At the HSE06 + spin-orbit coupling level, RhAsO4 (space group No. 109) shows a thermopower S (undoped, T = 900 K) of -710 uV/K.

According to HSE06 + spin-orbit coupling, Ag9BS6 (space group No. 1) has a thermopower S (undoped, T = 900 K) of -548 uV/K.

At the HSE06 + spin-orbit coupling level, BaSn2S3 (space group P21/m) shows a thermopower S (undoped, T = 900 K) of -74 uV/K.

According to r²SCAN + spin-orbit coupling, rock-salt GaN (space group Fm-3m) (remark: The undoped crystal's own electrons and holes change the coefficient by 10 μV/K or more up to 10¹⁸ per cm³ at 900 K, and the second set's often at heavier doping and lower temperature too. Those values hang on the gap, and on giving electrons and holes the same relaxation time. r2SCAN usually makes a gap too narrow. HSE06 gives these bands a gap of 1.90 eV) has a thermopower S (undoped, T = 900 K) of -221 uV/K.

At the HSE06 + spin-orbit coupling level, TeS2 (tellurium disulfide) (space group No. 5) shows a S (undoped, highest-σ direction, 900 K) of 610 uV/K, an intrinsic S at T = 900 K along the principal axis with the second-largest σ of -30 uV/K and an undoped Seebeck coefficient along the third-best conducting direction at 900 K of 374 uV/K.

According to HSE06 + spin-orbit coupling, Sb3AsTe6 (space group No. 11) has a S (undoped, highest-σ direction, 300 K) of -388 uV/K, a S (undoped, highest-σ direction, 600 K) of -214 uV/K, a S (undoped, highest-σ direction, 900 K) of -146 uV/K, an intrinsic S at room temperature along the principal axis with the second-largest σ of -298 uV/K, an intrinsic S at T = 600 K along the principal axis with the second-largest σ of -191 uV/K and an intrinsic S at T = 900 K along the principal axis with the second-largest σ of -146 uV/K.

According to r²SCAN + spin-orbit coupling, As2SeS2 (space group No. 14) (remark: The undoped crystal's own electrons and holes change the coefficient by 10 μV/K or more up to 10¹⁸ per cm³ at 900 K, and the second set's often at heavier doping and lower temperature too. Those values hang on the gap, and on giving electrons and holes the same relaxation time. r2SCAN usually makes a gap too narrow. HSE06 gives these bands a gap of 1.80 eV) has a S (undoped, highest-σ direction, 600 K) of -697 uV/K and a S (undoped, highest-σ direction, 900 K) of -514 uV/K.

According to HSE06 + spin-orbit coupling, In2GeS4 (space group No. 12) has a S (undoped, highest-σ direction, 600 K) of -114 uV/K, a S (undoped, highest-σ direction, 900 K) of -42 uV/K, an intrinsic S at T = 600 K along the principal axis with the second-largest σ of 88 uV/K, an intrinsic S at T = 900 K along the principal axis with the second-largest σ of 57 uV/K, an undoped Seebeck coefficient along the third-best conducting direction at 600 K of -779 uV/K and an undoped Seebeck coefficient along the third-best conducting direction at 900 K of -548 uV/K.